DFT results

Within strained cells' stresses (r2SCAN+rVV10), ordered BeTe₀.₇₅Se₀.₂₅ (P4̄3m, No. 215) (temperature: 300, bands: hse06, carriers: electrons, doping: 19) is found to have a longitudinal elastic modulus (AMSET input) of 126 GPa.
Within r2SCAN+rVV10 shifted to the HSE06 gap, C₈H₁₂F₆N₃P (P1̄, No. 2) is found to have a refractive index at 589 nm in a direction 28° from the a axis of 1.52, a principal refractive index at 589 nm (axis inclined 35° to c) of 1.57 and a refractive index at 589 nm for light polarized at 55° to b of 1.62.
Ta₆BaO₁₆ (Amm2, No. 38) was studied in r²SCAN, where its percent a-axis strain at 1% volumetric strain equals 0.24, its percent change in lattice parameter b per 1% change in volume equals 0.42 and its percent c-axis strain at 1% volumetric strain equals 0.34.
Al₃Ti₃Co₂ (P4/mmm, No. 123) was studied in r²SCAN, where its near-Fermi-level density of states (DOS, window half-width ≈ 0.2 eV) equals 0.628 states/eV per atom.
LaRbO₂ (R3̄m, No. 166) was studied in r²SCAN, where its formation enthalpy equals -2.8 eV atom⁻¹.
Within r2SCAN+rVV10, Se₂S (C2, No. 5) (T/K = 600) is found to have a single-grain lattice thermal conductivity κl (a axis, 100 nm grain) of 0.42 W/m·K, a lattice thermal conductivity along the b axis within a single 100 nm grain of 0.33 W/m·K and a c-axis κph within one 100 nm crystallite of 1.6 W/m·K.
Within r²SCAN, RuPtYBa₃O₉ (C2/m, No. 12) (T/K = 600) is found to have a 50% quantile of the κL-weighted phonon frequency distribution for a 100 nm grain size of 54 cm^-1 and a 90% quantile of the κL-weighted phonon frequency distribution for a 100 nm grain size of 251 cm^-1.
Within r²SCAN, ordered Ta₀.₅Nb₀.₅W₀.₅Mo₀.₅ (P4mm, No. 99) is found to have a bulk modulus B of 242 GPa.
Within r²SCAN, Zn₄Au₂Ni (I4/mmm, No. 139) is found to have a closest Ni–Zn contact distance of 2.45 Å and a closest Au–Zn contact distance of 2.68 Å.
Within r²SCAN, LaMg5Pt2 (Immm) is found to have an average La Bader charge of 1.53 e, an average Mg Bader charge of 1.23 e and an average Pt Bader charge of -3.85 e.
Within r2SCAN+rVV10, α-CaF₂(111) on top of hexagonal LaBr₃(101̄0) is found to have a work of separation of 0.135 J/m², a shortest nearest-neighbor distance across the interface of 2.92 Å and an interface dipole of 0.0968 eV.
Ni₃Mo₄Sc₂C₃ (C2/c, No. 15) was studied in r²SCAN, where its formation enthalpy equals -0.3 eV atom⁻¹.
Within r²SCAN, Na2Ti2Si2O9 (Pbcn) is found to have a hole effective mass along the c axis of 5.8 m_0, a hole effective mass along a of 6.5 m_0 and a hole effective mass along [010] of 14 m_0.
Sn₂AlHf₆ (P6̄2m, No. 189) was studied in r²SCAN, where its elastic stiffness constant C11 equals 218 GPa, its elastic stiffness constant C12 equals 78.2 GPa, its elastic stiffness constant C13 equals 89.2 GPa, its elastic stiffness constant C33 equals 148 GPa and its elastic stiffness constant C44 equals 80.8 GPa.
Within r2SCAN+rVV10, Cu₂Bi₂YO₄Se₂ (I4/mmm, No. 139) is found to have an orientation-averaged linear CTE (100 K) of 8.1 10⁻⁶/K, an orientation-averaged linear CTE (200 K) of 11.3 10⁻⁶/K, an orientation-averaged linear CTE (300 K) of 12.4 10⁻⁶/K, an orientation-averaged linear CTE (400 K) of 12.9 10⁻⁶/K, an orientation-averaged linear CTE (500 K) of 13.1 10⁻⁶/K and an orientation-averaged linear CTE (700 K) of 13.3 10⁻⁶/K.
H in an interstitial position in rocksalt PbSe was studied in r2SCAN+rVV10 with HSE06 band edges (remark: further charges may be stable), where its (+/-) thermodynamic transition level above the valence band edge equals 0.62 eV and its (+/-) thermodynamic transition level below the conduction band edge equals 0.10 eV.